Simulation summary

1. Hf2Ge2Te5Se (Cm): r2SCAN with spin-orbit coupling α_R (CBM, r2SCAN) 0.07 eV Å, r²SCAN single-axis weight of the spin polarisation at the bottom of the conduction band 89 %, overall uniaxial spin fraction at the conduction band minimum in r²SCAN 89 %, r2SCAN VBM valley splitting 0.000 meV